Crystal & Symmetry & Method & Remark & Result \\
\hline
Y4LuP5 & I4/m & r2SCAN & - & volume of the unit cell 451.4 Å³; number of formula units Z 2 \\
PbCl2-type barium bromochloride & - & r²SCAN+rVV10 & - & volume of the unit cell 369.8 Å³; number of formula units Z 4 \\
GaPdV & P6$_{3}$/mmc & LDA & not the ground state; doubtful & volume of the unit cell 81.43 Å³; number of atoms in the cell 6; volume per atom 13.57 Å³ \\
zinc blende GeSi & - & GFN1-xTB (tight binding) & - & volume of the unit cell 185.1 Å³; number of formula units Z 4 \\
Au$_{2}$MgScY & I-4m2 & PBEsol & - & volume of the unit cell (10 atoms) 217.2 Å³ \\
AlN$_{2}$Ti$_{4}$Zn & P-6m2 & r²SCAN+D3(BJ)-ATM+SOC & - & volume of the unit cell 103.0 Å³; number of formula units Z 1; volume per atom 12.88 Å³ \\
F$_{8}$NbTa & Cmmm & LDA & - & volume of the unit cell 241.1 Å³; number of formula units Z 2; volume per atom 12.05 Å³ \\
BaLa3Mg10Si6 & I4mm & PBEsol & - & volume of the unit cell (40 atoms) 913.9 Å³ \\